CaCr2(PO4)2 (space group P-1) by r2SCAN+U -> elastic constant (C44) 50.0 GPa, elastic constant (C55) 37.7 GPa, elastic constant (C66) 36.3 GPa, elastic constant (C14) 0.0 GPa, elastic constant (C15) -10.5 GPa, elastic constant (C16) 0.9 GPa
LuY3O6 (space group C2) by r2SCAN meta-GGA -> elastic constant (C46) -0.6 GPa
CuAu2F8 (space group P-1) by r2SCAN+rVV10 -> elastic constant (C45) 2.3 GPa, elastic constant (C46) 4.4 GPa, elastic constant (C56) 7.8 GPa
RbAl(NH2)4 (space group P4/n) by r2SCAN+rVV10 -> elastic constant (C16) 4.9 GPa
LaGaOS2 (space group Pca2_1) by r2SCAN meta-GGA -> elastic constant (C11) 116 GPa, elastic constant (C12) 40.4 GPa, elastic constant (C13) 24.7 GPa, elastic constant (C22) 87.9 GPa, elastic constant (C23) 39.4 GPa, elastic constant (C33) 139 GPa
Rh4PdPt3 (space group C2/m) by r2SCAN meta-GGA -> elastic constant (C11) 387 GPa, elastic constant (C12) 198 GPa, elastic constant (C13) 162 GPa, elastic constant (C22) 379 GPa, elastic constant (C23) 194 GPa, elastic constant (C33) 407 GPa
Nb2V3Al (space group P6_3/mmc) by r2SCAN meta-GGA -> elastic constant (C11) 242 GPa, elastic constant (C12) 181 GPa, elastic constant (C13) 110 GPa, elastic constant (C33) 327 GPa, elastic constant (C44) 63.1 GPa
MnCr2Se3S (space group Cm) by r2SCAN meta-GGA -> elastic constant (C44) 36.9 GPa, elastic constant (C55) 30.9 GPa, elastic constant (C66) 41.3 GPa, elastic constant (C15) -2.9 GPa, elastic constant (C25) -5.0 GPa, elastic constant (C35) -10.9 GPa
C14H13NO6Zn (space group P-1) by r2SCAN+rVV10 -> elastic constant (C44) 14.1 GPa, elastic constant (C55) 24.4 GPa, elastic constant (C66) 15.6 GPa, elastic constant (C14) -3.2 GPa, elastic constant (C15) 17.8 GPa, elastic constant (C16) -9.1 GPa
C3H8Cl5N2NaO2Os (space group P-1) by r2SCAN+rVV10 -> elastic constant (C24) 1.0 GPa, elastic constant (C25) -1.3 GPa, elastic constant (C26) -1.9 GPa, elastic constant (C34) -0.1 GPa, elastic constant (C35) -6.1 GPa, elastic constant (C36) -1.1 GPa
BaCaAuSb (space group F-43m) by r2SCAN+rVV10 -> elastic constant (C11) 83.8 GPa, elastic constant (C12) 21.6 GPa, elastic constant (C44) 7.9 GPa
NbMnSb (space group F-43m) by r2SCAN meta-GGA -> elastic constant (C11) 203 GPa, elastic constant (C12) 63.0 GPa, elastic constant (C44) 70.4 GPa
CsMnSe2 (space group C2/c) by r2SCAN+rVV10 -> elastic constant (C46) -0.8 GPa
Ba2Mg3Si4 (space group C2/m) by r2SCAN meta-GGA -> elastic constant (C44) 44.0 GPa, elastic constant (C55) 40.4 GPa, elastic constant (C66) 44.7 GPa, elastic constant (C15) -11.1 GPa, elastic constant (C25) 4.2 GPa, elastic constant (C35) 4.2 GPa
SmAsS (space group Pnma) by r2SCAN meta-GGA -> elastic constant (C11) 161 GPa, elastic constant (C12) 39.7 GPa, elastic constant (C13) 42.8 GPa, elastic constant (C22) 176 GPa, elastic constant (C23) 56.5 GPa, elastic constant (C33) 161 GPa
Ba2CuN2 (space group I4/mmm) by r2SCAN meta-GGA -> elastic constant (C11) 96.7 GPa, elastic constant (C12) 40.6 GPa, elastic constant (C13) 42.7 GPa, elastic constant (C33) 134 GPa, elastic constant (C44) 17.2 GPa, elastic constant (C66) 37.0 GPa
Ni2ZnAl (space group P4/mmm) by r2SCAN meta-GGA -> elastic constant (C11) 193 GPa, elastic constant (C12) 164 GPa, elastic constant (C13) 163 GPa, elastic constant (C33) 187 GPa, elastic constant (C44) 128 GPa, elastic constant (C66) 126 GPa
LaYGa2O6 (space group Pmc21) by r2SCAN meta-GGA -> elastic constant (C44) 76.8 GPa, elastic constant (C55) 122 GPa, elastic constant (C66) 102 GPa
Ba6Mg11F34 (space group P-1) by r2SCAN meta-GGA -> elastic constant (C11) 120 GPa, elastic constant (C12) 46.7 GPa, elastic constant (C13) 37.8 GPa, elastic constant (C22) 132 GPa, elastic constant (C23) 36.5 GPa, elastic constant (C33) 119 GPa
HfTi2Ni3PdAs4 (space group Pm) by r2SCAN meta-GGA -> elastic constant (C44) 76.3 GPa, elastic constant (C55) 65.1 GPa, elastic constant (C66) 76.7 GPa, elastic constant (C15) 4.2 GPa, elastic constant (C25) 3.8 GPa, elastic constant (C35) 4.0 GPa
Ca2LaBiO6 (space group R-3) by r2SCAN meta-GGA -> elastic constant (C11) 214 GPa, elastic constant (C12) 96.2 GPa, elastic constant (C13) 66.1 GPa, elastic constant (C33) 160 GPa, elastic constant (C44) 56.2 GPa, elastic constant (C14) -5.8 GPa
AgTiF5 (space group C2/c) by r2SCAN meta-GGA -> elastic constant (C44) 0.4 GPa, elastic constant (C55) 22.7 GPa, elastic constant (C66) 3.1 GPa, elastic constant (C15) -6.5 GPa, elastic constant (C25) 15.8 GPa, elastic constant (C35) -10.8 GPa
P4S6 (space group P2_1/m) by r2SCAN+rVV10 -> elastic constant (C11) 23.5 GPa, elastic constant (C12) 7.6 GPa, elastic constant (C13) 7.1 GPa, elastic constant (C22) 28.8 GPa, elastic constant (C23) 5.9 GPa, elastic constant (C33) 19.3 GPa
NbVPd4 (space group C2/m) by r2SCAN meta-GGA -> elastic constant (C11) 342 GPa, elastic constant (C12) 144 GPa, elastic constant (C13) 108 GPa, elastic constant (C22) 317 GPa, elastic constant (C23) 128 GPa, elastic constant (C33) 336 GPa